{"compound": "CaTl2SnSe4", "space_group": "I-42m, no. 121", "method": "r²SCAN", "unit-cell volume [Å³]": 472.7, "number of atoms in the cell": 16}
{"compound": "ordered HgSe0.5Te0.5", "space_group": "R3m, no. 160", "method": "Stillinger-Weber (force field)", "unit-cell volume (hexagonal axes, 12 atoms) [Å³]": 370.0, "volume per atom [Å³]": 30.84}
{"compound": "PtNi2Si4", "space_group": "R-3m", "method": "PBEsol", "unit-cell volume (hexagonal axes, Z = 3) [Å³]": 283.5}
{"compound": "Pb5STe2Se2", "space_group": "Imm2, no. 44", "method": "PBEsol", "unit-cell volume [Å³]": 597.6, "number of formula units Z": 2, "volume per atom [Å³]": 29.88}
{"compound": "MgHg4STe4", "space_group": "Imm2", "method": "MACE-MPA-0 (machine-learned potential)", "unit-cell volume [Å³]": 686.6, "number of formula units Z": 2}
{"compound": "Mg2Cd3Te5", "space_group": "I-4m2", "method": "PET-OMat-S (machine-learned potential)", "unit-cell volume (20 atoms) [Å³]": 711.9}
{"compound": "C14 HfAl2", "method": "RPBE", "unit-cell volume [Å³]": 212.5, "number of formula units Z": 4}
{"compound": "BaLi4P2", "space_group": "R-3m, no. 166", "method": "r²SCAN", "unit-cell volume (hexagonal axes) [Å³]": 401.1, "number of atoms in the cell": 21, "volume per atom [Å³]": 19.10}
{"compound": "thortveitite-type scandium disilicate", "method": "PET-MAD-S 1.6 (machine-learned potential)", "unit-cell volume [Å³]": 253.4, "number of formula units Z": 2}
{"compound": "ThZrO4", "space_group": "R-3m, no. 166", "method": "r²SCAN", "unit-cell volume (hexagonal axes, Z = 3) [Å³]": 230.8, "volume per atom [Å³]": 12.82}
{"compound": "Heusler TaNi2Al", "method": "r²SCAN", "unit-cell volume [Å³]": 209.1, "number of formula units Z": 4, "volume per atom [Å³]": 13.07}
{"compound": "CuPt-ordered Ga2PAs", "method": "PBEsol", "unit-cell volume (hexagonal axes) [Å³]": 256.1, "number of formula units Z": 3, "volume per atom [Å³]": 21.34}